Computed values

NiFe₂F₈ [C2] (transition: Néel) was studied in r2SCAN+U linear response, where its mean-field Néel temperature T_N from linear-response theory equals 450 K.